{"formula": "Li2B4O7", "sg": "I41cd", "case": "electrons", "xc": "r2SCAN+SOC", "maximum power factor per unit relaxation time (PF/τ) at 300 K [×10¹⁰ W/(m K² s)]": 3.5, "maximum power factor per unit relaxation time (PF/τ) at 600 K [×10¹⁰ W/(m K² s)]": 9.3, "maximum power factor per unit relaxation time (PF/τ) at 900 K [×10¹⁰ W/(m K² s)]": 17}